DFT results

DFT-HSE06 gives ScCN₂F in #47 an atomic volume of 14 A^3/atom.